Simulation summary

Crystal & System & Theory & Electronic permittivity, as AMSET was given it \\
\hline
half-Heusler ScPdBi & temperature: 300, bands: hse06, carriers: holes, doping: 19 & perturbation theory (r2SCAN) & 22.1 \\